Calculated properties

According to r2SCAN meta-GGA, the (001) face of Ru<sub>2</sub>SrP<sub>2</sub> (I4/mmm) (terminated by a half layer of Sr over P) has an outer atoms move out from slab middle (Sr) of -0.35 Å.
At the r2SCAN+rVV10 level, the (101) face of In<sub>4</sub>Bi<sub>2</sub>S<sub>9</sub> (P2<sub>1</sub>/m) (terminated by Bi over S) shows an outer atoms move out from slab middle (Bi) of -0.21 Å.